Calculated properties

DFT (r2SCAN) predicts that intermetallic Ca2Pt2In3Sn in No. 8 has a wavelength (dip in reflectance) of 520 nm and a reflectance (dip in reflectance) of 48 %.

DFT (r2SCAN) gives Hf3Zr6O (hafnium zirconium oxide) in No. 36 a mean Bader charge (Hf) of -0.30 e, a mean Bader charge (Zr) of 0.40 e and a mean Bader charge (O) of -1.50 e.